Simulation summary

Task: estimate the SevenNet-0 (machine-learned potential) result for Sr2B2SiO7 in P-421m (remark: without LO-TO splitting).
Answer: highest zone-center phonon 1189 cm⁻¹

Task: estimate the DFT (r2SCAN) result for Al$_2$BeSiN$_4$ in I$\bar{4}$ (temperature: 300).
Answer: lattice thermal conductivity along c at 300 K by the Boltzmann equation in r2SCAN 124.29 W/(m K)